Calculated properties

- GdPt2Sn (P63/mmc): r²SCAN net moment per formula unit 7.19 μB
- WB (Fm-3m): r²SCAN magnetic moment 0.00 μB/formula unit
- MnIrBi3 (Cmmm): DFT-LDA (remark: another spin order may be lower) total spin moment 3.78 μB/formula unit
- AlMo4S8 (R3m): r²SCAN net magnetisation per formula unit 1.00 μ_B
- Cu2MnIn (Fm-3m): r²SCAN magnetic moment per formula unit 4.02 μB
- NdNiO3 (Pnma): r²SCAN (remark: 4f moments left out) net magnetisation per formula unit 1.0 μ_B
- ThSi2 (I41/amd): r²SCAN net moment 0.00 μB/formula unit
- CrRuO5 (P-1): r2SCAN+rVV10 total spin moment 1.00 μB/formula unit
- LiLa4Tl3 (Im-3m): r²SCAN total magnetic moment 1.77 μB/formula unit
- Li4Mg (R-3m): r2SCAN+rVV10 net magnetic moment 0.00 μB per formula unit
- K3NpF8 (I4/mmm): r²SCAN (remark: the magnetic order is undecided) total spin moment per formula unit 2.00 μB
- SrLa2MnO6 (P21/m): r2SCAN+U total spin moment 0.00 μB per formula unit